Q: What does r2SCAN give for tetragonal ordered Rb0.25Li0.75Br (I-42m, No. 121)?
A: The density is 3.12 g/cm³, the energy above competing phases is 51 meV/atom and the cohesive energy is 3.11 eV/atom.